With r²SCANh, we obtain for HgWO4 (space group Pnc2) a formation energy of -1.63 eV per atom. As measured, HgWO4 (C2/c) has a formation enthalpy of -1.62 eV/atom (298 K).
Calculations on TiTa₂VC₄ (space group #123) with PBEsol yield a formation energy of -0.71 eV per atom.